Computed values

crystal & symmetry & system & functional & remark & magnetic moment per atom [μB/atom] \\
\hline
BiGaO$_2$ & I-4m2, no. 119 & - & r²SCAN & - & 0.00 \\
Mn$_6$GaSn$_2$Si$_3$ & Cmmm, no. 65 & pressurized to 16 GPa & HSE03 & doubtful: the cell isn't fully relaxed & 1.35 \\
Gd$_2$CuTiO$_6$ & P2$_1$/m, no. 11 & - & r²SCAN+U & - & 0.00 \\
ThNiSn & F-43m, no. 216 & - & r²SCANh & - & 0.00 \\
Mg4Mn4Si3Ge & I4mm & +0.5% uniaxial strain along [110] & r²SCAN & not the ground state; doubtful: the cells may be in different spin or electronic states, so their differences needn't come from the stated change & 1.01 \\
CsGd$_3$CCl$_6$ & C2/m, no. 12 & - & r²SCAN+rVV10 & - & 0.00 \\
Fe$_3$Co$_2$PdNi$_6$ & Pmm2, no. 25 & - & LDA & - & 1.27 \\
Ca$_5$Zn$_2$Bi & I4/mcm, no. 140 & - & r²SCAN & - & 0.17 \\
Hf$_3$TaV$_8$ & P3m1, no. 156 & - & r²SCAN & - & 0.29 \\
HfFe$_6$Ge$_6$ & P6/mmm, no. 191 & - & r²SCAN & - & 0.00 \\
CoGaNbS$_4$ & Pm, no. 6 & - & r²SCAN+rVV10 & - & 0.00 \\
gold(I) cyanide (AuCN) & P6mm, no. 183 & - & rev-vdW-DF2 & - & 0.00 \\
Np2S5 & P42/nmc & - & HSE & doubtful: the k-mesh, or the interpolation on it, may be too coarse & 0.86 \\
Sc$_2$CrF$_8$ & C2/m, no. 12 & - & r²SCAN+rVV10 & - & 0.36 \\
Ta$_2$Mn$_3$Ru & P6$_3$/mmc, no. 194 & - & r²SCAN & - & 0.00 \\
Cs$_3$Ce$_2$ZrS$_6$ & C2/m, no. 12 & - & r²SCAN+rVV10 & - & 0.00 \\
Cu$_2$Fe$_5$Pd & Imm2, no. 44 & - & HISS & - & 1.98 \\
Pt$_2$NiGe & I4/mmm, no. 139 & - & r²SCAN & - & 0.00 \\
double perovskite strontium yttrium tantalate & - & - & r²SCAN & - & 0.00 \\
Ba$_3$CrTa$_2$O$_9$ & C2/m, no. 12 & - & r²SCAN+U & - & 0.00 \\
Rh$_5$AuC$_4$ & P3, no. 143 & - & r²SCAN & - & 0.00 \\
MnPo & F-43m, no. 216 & - & r²SCAN+rVV10 & - & 0.00 \\
NbNi$_2$ & P6/mmm, no. 191 & keeping the MoNi$_2$ lattice & HSE & - & 0.01 \\
GaZr$_2$SbTe$_2$ & P-4m2, no. 115 & - & r²SCAN & - & 0.00 \\
Ba$_3$In$_2$ & I4/mmm, no. 139 & - & r²SCAN & - & 0.00 \\
InGeSe & R-3m & - & r²SCAN+rVV10 & - & 0.00 \\
cubic PbVO3 & Pm-3m & - & r²SCAN+U & - & 0.20 \\
ZrNiGe & P-62m, no. 189 & - & r²SCAN & - & 0.00 \\
ZnIrAsO$_6$ & P-31c, no. 163 & - & r²SCAN & - & 0.00 \\
Bi$_4$SnTe$_7$ & P-3m1, no. 164 & - & optB86b-vdW & - & 0.00 \\
Na2CaMnP2O8 & P-3m1 & - & GGA-PBEsol & - & 0.36 \\
Fe2NiB & Pnma & - & r²SCAN & - & 1.30 \\